Task: estimate the r2SCAN+rVV10 result for orthorhombic HfO₃Sr (Pnma).
Answer: unit-cell volume 270.8 Å³ and number of atoms in the cell 20

Task: estimate the rev-vdW-DF2 result for Re₂Se₃Te (P-6m2).
Answer: cell volume 260.1 Å³, number of formula units Z 2 and volume per atom 21.67 Å³

Task: estimate the rigid-ion Morse (force field) result for O₃Sc₂ (R-3c).
Answer: unit cell volume (hexagonal axes) 352.3 Å³ and number of formula units Z 6

Task: estimate the Stillinger-Weber (force field) result for CdS₃SeZn₃ (Cm).
Answer: volume of the unit cell (16 atoms) 349.3 Å³ and volume per atom 21.83 Å³